- orthorhombic FeNbTa (Ima2): r2SCAN meta-GGA total DOS at the Fermi energy calculated with SOC 0.79 per eV per atom, cohesive energy E_c including the spin-orbit interaction 6.14 eV atom⁻¹
- monoclinic AuAg5Mg3Ca3 (Cm): GGA-PBEsol average DOS within approximately ±0.4 eV of the Fermi level 0.468 states/eV per atom, arithmetic mean of the Voigt and Reuss shear moduli 17.81 GPa, Young's modulus E in the Hill approximation 45.40 GPa, frequency of the highest optical mode at Γ in the computed cell 252.4 cm^-1, enthalpy of mixing ΔH_mix from the R-3m end members CaMgAu2 and CaMgAg2 -5.175 meV/atom, Poisson's ratio ν_H in the Hill approximation 0.275
- rhombohedral LaAlO3 (R-3c), F on O's site next to Si on Al's site: HSE06 hybrid DFT μ_spin(q = +2) 0 μB
- orthorhombic CdMgSe2 (Pmc21): r2SCAN+rVV10 ⟨q_Bader⟩(Mg) 1.65 e, ⟨q_Bader⟩(Cd) 0.82 e, ⟨q_Bader⟩(Se) -1.24 e
- LaMgAuIn (F-43m): r2SCAN meta-GGA absorption cross section per particle volume (C_abs/V) for a small sphere immersed in water, 400 to 700 nm 21 μm²/μm³, absorption cross section per particle volume (C_abs/V) for a small sphere immersed in water, 700 to 1350 nm 3.8 μm²/μm³
- monoclinic AlNa3H6 (P21/c): r2SCAN meta-GGA highest polar longitudinal optical phonon frequency 1486 cm^-1
- orthorhombic AuGdAs2 (Pnma): r2SCAN meta-GGA mean Bader basin volume V_Bader of Gd 17.1 Å^3, mean Bader basin volume V_Bader of Au 19.9 Å^3, mean Bader basin volume V_Bader of As 23.5 Å^3
- Yb2AlSi2 (P4/mbm): r2SCAN meta-GGA upper limit of the phonon spectrum 407 cm^-1, average phonon wavenumber 189 cm^-1, equivalent Debye temperature for the first phonon frequency moment 363 K, largest gap in the phonon spectrum 97 cm^-1, zero-point vibrational energy 35.2 meV/atom, specific isochoric heat capacity c_v at T = 298 K 0.268 J/(g K)